Task: estimate the HSE03 result for hexagonal ordered W₀.₅Mo₀.₅C (P-6).
Answer: V/N 11 Å³ per atom

Task: estimate the r²SCAN result for orthorhombic Sc₂Mg₂Zn (Cmmm).
Answer: V/N 22 Å³ per atom

Task: estimate the rVV10 result for monoclinic PbBrI (P2₁/m).
Answer: V/N 40 Å³ per atom

Task: estimate the r2SCAN+SOC result for trigonal Cd₂Cu₄S₃Se₃ (P3m1).
Answer: V/N 21 Å³ per atom

Q: What does r2SCAN+U give for triclinic Co₃(P₂O₇)₂ (P-1)?
A: The V/N is 13 Å³ per atom.

Q: What does r²SCAN give for tetragonal ScNi₈ (I4/mmm)?
A: The V/N is 11 Å³ per atom.

Task: estimate the r²SCAN result for AcHgIn (C2/m).
Answer: V/N 30 Å³ per atom

Q: What does r²SCAN give for tetragonal NeTa₅₄ (P-4m2) (spin-restricted)?
A: The V/N is 18 Å³ per atom.